DFT results

Rb2TlCeSe4 in P2/m | r2SCAN+rVV10 | density of states at the Fermi level with spin-orbit coupling 0.81 per eV per atom
HoMgSn in I4/mmm | r2SCAN | density of states at the Fermi level with spin-orbit coupling 0.32 per eV per atom